Computed values

## GeTaF7 [P2_1, #4]
r2SCAN+rVV10 results
hole DOS effective mass: 9.2 m₀
NV (300 K): 7e+20 per cm³
energy separation between the two highest valence bands: 0.00 eV